Simulation summary

hybrid DFT (HSE06) predicts that Be2(BO3)(HF2) [C2, no. 5] has a magnetic moment of 0.00 μB per formula unit.

r2SCAN+rVV10 predicts that K2AgAuCl6 [P21/c] has a magnetic moment of 0.00 μB per formula unit.